First-principles data

Formula; Symmetry; Theory; Formation energy [eV per atom]
C2 V2 Zr1; #166; PET-OMAD-S (machine-learned potential); -0.58
Pb1 S8 Sn4; #166; r²SCAN+rVV10; -0.47